compound  space group  system  theory  result
PbFeO(BO3)  Pnma  -  B3LYP  enthalpy of formation -2.0 eV/atom
FeAsTe  P21  -  r2SCAN shifted to the HSE06 gap  n (E ∥ b, λ = 589 nm) 4.83; index of refraction at 589 nm almost perpendicular to the ab-plane 5.07; n (λ = 589 nm, E at 4° to a) 5.16
Co2RuAlC  P4/mmm  -  DFT-r2SCAN  slope of ln(magnetic moment) vs. ln(volume) 2.36; hydrostatic bulk modulus 229 GPa
ScAl7N8  Cm  hole transport  r2SCAN+SOC  thermopower at 300 K for a doping level of 1e+18 cm⁻³ 734 uV/K; thermopower at 300 K for a doping level of 1e+19 cm⁻³ 536 uV/K; thermopower at 300 K for a doping level of 1e+20 cm⁻³ 340 uV/K; thermopower at 300 K for a doping level of 1e+21 cm⁻³ 153 uV/K
RaCeMn2O5  P4/mmm  -  r2SCAN+U  imaginary dielectric function ε_2 (interband only) at 0.5 eV 4.2; imaginary dielectric function ε_2 (interband only) at 0.75 eV 0.48; imaginary dielectric function ε_2 (interband only) at 1 eV 0.14; imaginary dielectric function ε_2 (interband only) at 1.25 eV 0.10; imaginary dielectric function ε_2 (interband only) at 1.5 eV 0.30; imaginary dielectric function ε_2 (interband only) at 2 eV 0.34
AuZn2  Cmcm  -  DFT-r2SCAN  C44 34.1 GPa; C55 51.1 GPa; C66 35.8 GPa
Tl3Pb2NpS6  C2/m  -  r2SCAN+rVV10  average net Bader charge per Tl atom 0.61 e; average net Bader charge per Pb atom 1.07 e; average net Bader charge per Np atom 2.00 e; average net Bader charge per S atom -1.00 e
Hf2AuAl2  P4/mbm  -  DFT-r2SCAN  N(E_F) 0.24 per eV per atom